First-principles data

* Mg4Ag15Ga (P4/mmm): r²SCAN field gradient Vzz (Ga) -0.89 ×10²¹ V/m², field gradient's asymmetry (Ga) 0.00, quadrupole coupling size (Ga) 3.66 MHz, highest NQR line (Ga) 1.83 MHz
* Cd1 Cu1 Ga1 S3 (No. 8): AMSET without the carriers' screening of phonons (r2SCAN's bands fitted to HSE06's, with spin-orbit coupling) mobility of holes at 600 K by AMSET 14 cm²/(V s), peak power factor with holes at 600 K by AMSET 9.7 μW/(cm K²), Seebeck coefficient with 10¹⁹ holes per cm³ at 600 K by AMSET 433 μV/K, peak figure of merit with holes at 600 K for an assumed lattice 0.47, mobility of holes at 600 K by AMSET along the second-best axis 7 cm²/(V s), rate at which polar phonons scatter holes in the pure crystal at 600 K 149.0 per ps
* Br1 Cl2 Y2 (No. 12): r2SCAN+rVV10 nearest neighbours (Y–Cl) 2.70 Å, nearest neighbours (Y–Br) 2.94 Å
* (110)-oriented L12 MgAg3 surface, terminated by half a layer of Ag, with MgAg beneath: r²SCAN outer atoms move out from slab middle (Ag) -0.22 Å
* Au2 Sn1 Tm2 (No. 136): r²SCAN volume 22 Å³ per atom
* Fe1 Nb6 Sn2 (No. 189): r²SCAN mean Bader basin volume (Nb) 17.0 Å³, mean Bader basin volume (Fe) 15.8 Å³, mean Bader basin volume (Sn) 23.2 Å³
* F6 Si1 V1 (No. 148), T = 300 K: r2SCAN+U lattice thermal conductivity 8.8 W/(m K), isotopically pure lattice thermal conductivity 8.8 W/(m K), lattice thermal conductivity in 100 nm grains 6.2 W/(m K), lattice thermal diffusivity 3.3 mm²/s, isochoric heat capacity 2.68 MJ/(m³ K), heat capacity weighted anharmonic linewidth percent of frequency 1.5
* Cr1 H10 N4 O8 S2 (No. 2): r2SCAN+rVV10 elastic constant (C24) -5.7 GPa, elastic constant (C25) 3.9 GPa, elastic constant (C26) 0.5 GPa, elastic constant (C34) -7.3 GPa, elastic constant (C35) -4.6 GPa, elastic constant (C36) -3.1 GPa
* (201)-oriented Ag2 Cr1 O6 P1 surface (No. 12), Ag2O-terminated, with 3 O beneath, from the bulk band edges: r²SCAN surface ionization energy 6.2 eV
* C13H9CuN3O3S2 (No. 2): r2SCAN+rVV10 site moments (Cu) 0.65 μB
* TiS3 (P21/m): r2SCAN+SOC (remark: The undoped crystal's own electrons and holes change the coefficient by 10 μV/K or more up to 10¹⁹ per cm³ at 600 K and up to 10¹⁹ at 900 K, and the second set's often at heavier doping and lower temperature too. Those values hang on the gap, and on giving electrons and holes the same relaxation time. r2SCAN usually makes a gap too narrow. HSE06 gives these bands a gap of 1.08 eV) undoped conductivity over relaxation time (best conducting, 300 K) 0.00029 ×10¹⁸ per Ω m s, undoped conductivity over relaxation time (best conducting, 600 K) 0.094 ×10¹⁸ per Ω m s, undoped conductivity over relaxation time (best conducting, 900 K) 0.89 ×10¹⁸ per Ω m s, undoped conductivity over relaxation time (second, 300 K) 0.00028 ×10¹⁸ per Ω m s, undoped conductivity over relaxation time (second, 600 K) 0.077 ×10¹⁸ per Ω m s, undoped conductivity over relaxation time (second, 900 K) 0.56 ×10¹⁸ per Ω m s
* tetragonal Ba2CoSi2O7: r2SCAN+U rms displacement at 298 K (O, c) 0.091 Å, rms displacement at 298 K (O, perpendicular to c) 0.100 Å
* Dy6Ni2Ga (Immm): r²SCAN shear modulus 24.8 GPa, Young's modulus 65.7 GPa, Poisson ratio 0.32, density 8.88 g/cm³, hydrostatic bulk modulus 61.6 GPa, universal anisotropy index 0.15
* Sc2PtZn3 (Fmmm): r²SCAN absorption of a small sphere in water (400 to 700 nm) 22 μm²/μm³, absorption of a small sphere in water (700 to 1350 nm) 5.5 μm²/μm³
* Ge1 Se8 V4 (No. 44): r²SCAN nearest neighbours (V–Se) 2.40 Å, nearest neighbours (Ge–Se) 2.45 Å
* Ca1 P4 Ru6 (No. 187): isotropic Eliashberg theory in r2SCAN superconducting temperature by isotropic Eliashberg theory 0.0 K